Compound, Symmetry, System, Method, Remark, Result, lab value
zirconium copper phosphide ZrCu2P2, P-3m1, "(10-12)-oriented surface, P-terminated, with Cu beneath", r2SCAN meta-GGA, -, work function 4.39 eV, -
Fe8La4Ca3Ba9O30, P1, -, r2SCAN+U, -, magnetisation 0.28 T, -
Ni5Ir3, P4/mmm, -, r2SCAN meta-GGA, -, interband ε2 (3 eV) 13; interband ε2 (5 eV) 6.1, -
silver protactinium chloride AgPaCl6, C2/m, -, r2SCAN+rVV10, -, energy above hull 0.0 meV/atom; cohesive energy 4.04 eV/atom; density 4.18 g/cm³; formation energy with spin-orbit coupling -1.812 eV/atom, -
Np2I8Br, P1, -, r2SCAN+rVV10, -, "sizes of spin moments (with spin-orbit coupling, Np) 2.99 μB; net spin moment (with spin-orbit coupling) 0.92 μB per formula unit", -
C5H5I3GaN, P21/c, -, rVV10, -, formation energy -0.32 eV/atom, -
SnCs2Po3, C2/m, -, r2SCAN+rVV10, -, nearest neighbours (Sn–Po) 2.79 Å; nearest neighbours (Cs–Po) 3.78 Å, -
ZnSnSSe, P63mc, -0.5% biaxial strain in the (0001) plane, GLLB-SC, -, hole mass (harmonic mean over directions) 0.644 m_e, -
tantalum nickel phosphide TaNiP8, P-31c, "(0001)-oriented surface, terminated by half a plane of Ni, with P beneath", r2SCAN meta-GGA, -, surface energy 1.03 J/m2, -
K2NpO2Cl4, C2/m, -, r2SCAN+rVV10, -, magnetisation 0.054 T, -
Sr-Ca-Ag compound SrCa2Ag, Cmcm, "(100)-oriented surface, SrCa2Ag-terminated, with SrCa2Ag beneath", r2SCAN meta-GGA, -, surface energy 0.53 J/m2, -
lanthanum platinum antimonide LaPtSb, P63mc, -, HSE06 hybrid DFT, -, calculated band gap 0.00 eV, -
Si2N2O(100) on a Ca2SiO4(010) substrate, -, -, r2SCAN+rVV10, -, shortest distance across 1.63 Å, -
NiInGaF6, P312, -, r2SCAN+U and HSE06, -, largest longitudinal e 0.00 C/m²; largest longitudinal d 0.2 pC/N; largest shear d 3.2 pC/N; size of hydrostatic d 0.0 pC/N; largest longitudinal g 2.5 mV m/N; largest thickness coupling k2 0.0 %, -
Sr3ZnRhO6, R-3c, -, HSE06 hybrid DFT, -, electron mass in the lightest direction 4.1 m_e; electron mass in the heaviest direction 5.4 m_e; electron density of states mass 4.8 m_e; effective density of conduction states at 300 K 2.6e+20 per cm³; hole mass 2.2 m_e; hole mass in the lightest direction 1.2 m_e, -
SrMo2O12P2, P21/c, element: Sr, "r2SCAN, harmonic", -, root-mean-square displacement of Sr along one axis at 298 K by r2SCAN 0.125 Å, -
palladium antimonide Pd5Sb, C2/m, -, r2SCAN meta-GGA, -, plasma frequency 4.22 eV; rms Fermi velocity 4.88 ×10⁵ m/s; resistivity times mean free path 14.1 ×10⁻¹⁶ Ω m²; lowest plasma frequency 4.06 eV; highest plasma frequency 4.46 eV; resistivity times mean free path along best axis 12.7 ×10⁻¹⁶ Ω m², -
MoCr, Pm-3m, -, r2SCAN meta-GGA, -, states at the Fermi level 0.51 per eV per atom, -
NaB3As, P-3m1, -, r2SCAN meta-GGA, -, density 3.06 g/cm³; energy above competing phases 126 meV/atom; cohesive energy 4.69 eV/atom, -
Zr-Fe-Co compound Zr6FeCo5, Cmmm, "(010)-oriented surface, 20.0 Å film", HISS, doubtful: it includes the strain energy of another functional's geometry, surface energy 2.20 J/m2, -
zabuyelite (Li2CO3), C2/c, -, r2SCAN meta-GGA, -, vibrational free energy (50 K) 105 meV/atom; vibrational free energy (100 K) 104 meV/atom; vibrational free energy (200 K) 98 meV/atom; vibrational free energy (298 K) 86 meV/atom; vibrational free energy (600 K) 20 meV/atom; vibrational free energy (1000 K) -116 meV/atom, -
IrAcSbO, P4/nmm, -, r2SCAN meta-GGA, -, permittivity at 633 nm (ε1) 10; permittivity at 633 nm (ε2) 9.3, -
Zn3HgTe3S, Cm, -, Stillinger-Weber (force field), -, shear modulus (Hill average) 22.55 GPa; Young's modulus (Hill average) 60.44 GPa; highest zone-centre vibration of the computed cell 401.7 cm⁻¹; energy of mixing from HgZn3S4 and HgZn3Te4 in the Cm structure 32.05 meV/atom; Poisson's ratio (Hill average) 0.340; longitudinal speed of sound in a polycrystal 3.885 km/s, -
platinum aluminum boride PtAl4B, I41/amd, -, r2SCAN meta-GGA, -, field gradient Vzz (Al) 2.15 ×10²¹ V/m²; field gradient's asymmetry (Al) 0.95; quadrupole coupling size (Al) 7.62 MHz; highest NQR line (Al) 2.03 MHz; field gradient Vzz (B) 0.23 ×10²¹ V/m²; field gradient's asymmetry (B) 0.00, -
defect chalcopyrite zinc indium selenide, -, electron transport, r2SCAN + SOC, -, highest power factor over relaxation time (300 K) 1.5 ×10¹⁰ W/(m K² s); highest power factor over relaxation time (600 K) 4.1 ×10¹⁰ W/(m K² s); highest power factor over relaxation time (900 K) 7.3 ×10¹⁰ W/(m K² s), -
CoPt2RhO5, Imm2, -, r2SCAN+U, -, volume 11.5 Å³/atom, -
Ce-Pt-Zn compound CePtZn2, Cmcm, -, PET-OMat-S (machine-learned potential), -, shear modulus (Hill average) 26.86 GPa; Young's modulus (Hill average) 72.93 GPa; Poisson's ratio (Hill average) 0.357; longitudinal speed of sound in a polycrystal 3.464 km/s; transverse speed of sound in a polycrystal 1.631 km/s; elastic Debye temperature 204.3 K, -
Zr6IrZn5, Cmmm, -, r2SCAN meta-GGA, -, volume 18.2 Å³/atom, -
C13H14BrNO2S2, P-1, -, r2SCAN+rVV10, -, field gradient Vzz (N) -7.34 ×10²¹ V/m²; field gradient's asymmetry (N) 0.23; quadrupole coupling size (N) 3.63 MHz; highest NQR line (N) 2.93 MHz; field gradient Vzz (Br) 75.3 ×10²¹ V/m²; field gradient's asymmetry (Br) 0.09, -
Sr6YScB6O18, R-3, electron transport, r2SCAN + SOC, "The electrons are so heavy that they may hop rather than move in bands, which the calculation assumes", highest power factor over relaxation time (300 K) 6.8 ×10¹⁰ W/(m K² s); highest power factor over relaxation time (600 K) 5.6 ×10¹⁰ W/(m K² s); highest power factor over relaxation time (900 K) 4.2 ×10¹⁰ W/(m K² s), -
calcium zirconium titanium oxide Ca2ZrTiO6, P21/c, hole transport, r2SCAN + SOC, -, Seebeck coefficient at 300 K (doping 1e+18 per cm³) 742 μV/K; Seebeck coefficient at 300 K (doping 1e+19 per cm³) 544 μV/K; Seebeck coefficient at 300 K (doping 1e+20 per cm³) 354 μV/K; Seebeck coefficient at 300 K (doping 1e+21 per cm³) 192 μV/K, -
Mn3O4, C2/m, -, r2SCAN+U, -, Curie Weiss temperature -66 K, Mn3O4 (I41/amd): Curie-Weiss temperature = -530 K